DFT results

r²SCAN predicts that YIrIn2 (space group Cmcm) has an electron occupation of the 4d subshell per yttrium atom of 2.0, a centre of gravity of the occupied Y 4d states with respect to the Fermi energy of -2.59 eV, an electron occupation of the 5d subshell per iridium atom of 8.2, a centre of gravity of the occupied Ir 5d states with respect to the Fermi energy of -2.44 eV, an electron occupation of the 5s subshell per indium atom of 1.1 and a centre of gravity of the occupied In 5s states with respect to the Fermi energy of -6.16 eV.